KAgO in No. 131 was studied in r²SCAN, where its crystal density equals 4.44 g/cm3, its E_hull (compound itself excluded from the hull) equals 77 meV atom⁻¹ and its cohesive energy of the solid equals 3.00 eV atom⁻¹. In the lab, KAgO (tetragonal, I-4) shows a density of 4.04 g/cm³ (X-ray density).
BiAsO4 in I41/amd was studied in GGA-PBE, where its crystal density equals 6.51 g/cm3, its E_hull (compound itself excluded from the hull) equals 8 meV atom⁻¹ and its cohesive energy of the solid equals 4.28 eV atom⁻¹. As measured, BiAsO4 (monoclinic, P21/c) has a density of 7.14 g/cm³ (298 K).